InAuSe₂ [I4̄2m]; r²SCAN+rVV10 shifted to the HSE06 gap; calculated absorption onset energy minus bandgap 0.44 eV; direct absorption onset at α = 10 μm⁻¹ 3.13 eV; 589 nm absorption coefficient due to k-conserving transitions 0.00 per μm; photovoltaic efficiency limit of a 0.5 μm film from direct optical transitions 6.2 %
C8H5Mn2NO8 [P-1]; r²SCAN+rVV10 shifted to the HSE06 gap; calculated absorption onset energy minus bandgap 0.00 eV; direct absorption onset at α = 10 μm⁻¹ 4.84 eV; 589 nm absorption coefficient due to k-conserving transitions 0.00 per μm; photovoltaic efficiency limit of a 0.5 μm film from direct optical transitions 10.4 %
vanadium(III) oxyfluoride [C2]; r²SCAN+U shifted to the HSE06 gap; calculated absorption onset energy minus bandgap 0.01 eV; direct absorption onset at α = 10 μm⁻¹ 2.44 eV; 589 nm absorption coefficient due to k-conserving transitions 0.00 per μm; photovoltaic efficiency limit of a 0.5 μm film from direct optical transitions 17.7 %
Bi2Se3 [P21/m]; r²SCAN shifted to the HSE06 gap with spin–orbit coupling; calculated absorption onset energy minus bandgap 0.13 eV; direct absorption onset at α = 10 μm⁻¹ 1.33 eV; 589 nm absorption coefficient due to k-conserving transitions 39 per μm; photovoltaic efficiency limit of a 0.5 μm film from direct optical transitions 22.2 %
GdLiSe₂ [R3̄m]; r²SCAN shifted to the HSE06 gap; calculated absorption onset energy minus bandgap 0.66 eV; direct absorption onset at α = 10 μm⁻¹ 3.33 eV; 589 nm absorption coefficient due to k-conserving transitions 0.00 per μm; photovoltaic efficiency limit of a 0.5 μm film from direct optical transitions 4.5 %
ThNiCsSe₃ [P1̄]; r²SCAN+rVV10 shifted to the HSE06 gap; calculated absorption onset energy minus bandgap 0.00 eV; direct absorption onset at α = 10 μm⁻¹ 1.87 eV; photovoltaic efficiency limit of a 0.5 μm film from direct optical transitions 26.0 %
PbPdUO6 [P-31c]; r²SCAN shifted to the HSE06 gap; calculated absorption onset energy minus bandgap 0.05 eV; direct absorption onset at α = 10 μm⁻¹ 2.55 eV; 589 nm absorption coefficient due to k-conserving transitions 0.00 per μm; photovoltaic efficiency limit of a 0.5 μm film from direct optical transitions 13.4 %
CrNpSe4 [P2/m]; r²SCAN+rVV10 shifted to the HSE06 gap; calculated absorption onset energy minus bandgap 0.30 eV; direct absorption onset at α = 10 μm⁻¹ 1.59 eV; 589 nm absorption coefficient due to k-conserving transitions 26 per μm; photovoltaic efficiency limit of a 0.5 μm film from direct optical transitions 22.7 %
V₂SbO₆ [P4₂nm]; r²SCAN+U shifted to the HSE06 gap; calculated absorption onset energy minus bandgap 0.22 eV; direct absorption onset at α = 10 μm⁻¹ 1.83 eV; 589 nm absorption coefficient due to k-conserving transitions 5.1 per μm; photovoltaic efficiency limit of a 0.5 μm film from direct optical transitions 22.0 %
ordered CdTe₀.₅S₀.₅ [R3m]; r²SCAN+rVV10 shifted to the HSE06 gap; calculated absorption onset energy minus bandgap 0.05 eV; direct absorption onset at α = 10 μm⁻¹ 3.23 eV; 589 nm absorption coefficient due to k-conserving transitions 3.7 per μm; photovoltaic efficiency limit of a 0.5 μm film from direct optical transitions 24.8 %
FeRaO₂Br [Cmcm]; r²SCAN+U shifted to the HSE06 gap; calculated absorption onset energy minus bandgap 1.46 eV; direct absorption onset at α = 10 μm⁻¹ 3.58 eV; 589 nm absorption coefficient due to k-conserving transitions 0.13 per μm; photovoltaic efficiency limit of a 0.5 μm film from direct optical transitions 5.6 %
Cr₂CaSe₄ [P2/m]; r²SCAN shifted to the HSE06 gap; calculated absorption onset energy minus bandgap 0.69 eV; direct absorption onset at α = 10 μm⁻¹ 1.90 eV; 589 nm absorption coefficient due to k-conserving transitions 10 per μm; photovoltaic efficiency limit of a 0.5 μm film from direct optical transitions 14.5 %
NbIBrCl₂ [Immm]; r²SCAN+rVV10 shifted to the HSE06 gap; calculated absorption onset energy minus bandgap 0.39 eV; direct absorption onset at α = 10 μm⁻¹ 3.08 eV; 589 nm absorption coefficient due to k-conserving transitions 0.39 per μm; photovoltaic efficiency limit of a 0.5 μm film from direct optical transitions 15.2 %
chromium sulfur bromide [Pmmn]; r²SCAN+rVV10 shifted to the HSE06 gap; calculated absorption onset energy minus bandgap 0.01 eV; photovoltaic efficiency limit of a 0.5 μm film from direct optical transitions 26.8 %
CuTb₂RbS₄ [Cmcm]; r²SCAN shifted to the HSE06 gap (remark: 4f levels left out); calculated absorption onset energy minus bandgap 0.57 eV; direct absorption onset at α = 10 μm⁻¹ 3.66 eV; 589 nm absorption coefficient due to k-conserving transitions 0.041 per μm; photovoltaic efficiency limit of a 0.5 μm film from direct optical transitions 10.1 %
LaMnInS3 [P21/m]; r²SCAN+rVV10 shifted to the HSE06 gap; calculated absorption onset energy minus bandgap 0.22 eV; direct absorption onset at α = 10 μm⁻¹ 2.85 eV; 589 nm absorption coefficient due to k-conserving transitions 0.00 per μm; photovoltaic efficiency limit of a 0.5 μm film from direct optical transitions 9.8 %
NbBaTl₂Br₈ [P2/m]; r²SCAN+rVV10 shifted to the HSE06 gap; calculated absorption onset energy minus bandgap 0.79 eV; direct absorption onset at α = 10 μm⁻¹ 2.73 eV; 589 nm absorption coefficient due to k-conserving transitions 0.00 per μm; photovoltaic efficiency limit of a 0.5 μm film from direct optical transitions 8.8 %
CsRbTcO4 [P21/m]; r²SCAN shifted to the HSE06 gap; calculated absorption onset energy minus bandgap 0.02 eV; direct absorption onset at α = 10 μm⁻¹ 5.34 eV; 589 nm absorption coefficient due to k-conserving transitions 0.00 per μm; photovoltaic efficiency limit of a 0.5 μm film from direct optical transitions 8.8 %
TcAc₂O₆ [P2₁/c]; r²SCAN shifted to the HSE06 gap; calculated absorption onset energy minus bandgap 0.09 eV; direct absorption onset at α = 10 μm⁻¹ 1.58 eV; 589 nm absorption coefficient due to k-conserving transitions 0.76 per μm; photovoltaic efficiency limit of a 0.5 μm film from direct optical transitions 20.4 %
MgGa2Te4 [R-3m]; r²SCAN+rVV10 shifted to the HSE06 gap; calculated absorption onset energy minus bandgap 0.65 eV; direct absorption onset at α = 10 μm⁻¹ 2.47 eV; 589 nm absorption coefficient due to k-conserving transitions 3.1 per μm; photovoltaic efficiency limit of a 0.5 μm film from direct optical transitions 13.6 %
α-samarium sesquisulfide; r²SCAN shifted to the HSE06 gap (remark: 4f levels left out); calculated absorption onset energy minus bandgap 0.55 eV; direct absorption onset at α = 10 μm⁻¹ 2.98 eV; 589 nm absorption coefficient due to k-conserving transitions 1.0 per μm; photovoltaic efficiency limit of a 0.5 μm film from direct optical transitions 13.1 %
TlMoBr6 [P-1]; r²SCAN+U+rVV10 shifted to the HSE06 gap; calculated absorption onset energy minus bandgap 0.07 eV; direct absorption onset at α = 10 μm⁻¹ 1.40 eV; 589 nm absorption coefficient due to k-conserving transitions 20 per μm; photovoltaic efficiency limit of a 0.5 μm film from direct optical transitions 29.5 %
hafnium pentatelluride [Cm]; r²SCAN+rVV10 shifted to the HSE06 gap; calculated absorption onset energy minus bandgap 0.36 eV; direct absorption onset at α = 10 μm⁻¹ 1.08 eV; 589 nm absorption coefficient due to k-conserving transitions 65 per μm; photovoltaic efficiency limit of a 0.5 μm film from direct optical transitions 13.0 %
γ-germanium monotelluride; r²SCAN+rVV10 shifted to the HSE06 gap; calculated absorption onset energy minus bandgap 0.09 eV; direct absorption onset at α = 10 μm⁻¹ 0.98 eV; 589 nm absorption coefficient due to k-conserving transitions 160 per μm; photovoltaic efficiency limit of a 0.5 μm film from direct optical transitions 17.4 %